{"formula": "BiCu3Te4", "sg": "#139", "xc": "PET-OMat-S (machine-learned potential)", "unit cell volume (16 atoms) [Å³]": 393.6}
{"formula": "K4MgSn2Zn", "sg": "#12", "xc": "r2SCAN", "unit cell volume [Å³]": 592.8, "number of formula units Z": 2, "volume per atom [Å³]": 37.05}